Computed values

Y₂PdGe₃ in P6/mmm by r2SCAN -> density 6.74 g/cm³, energy above competing phases 7 meV/atom, cohesive energy 4.88 eV/atom, states at Fermi level 0.33 per eV per atom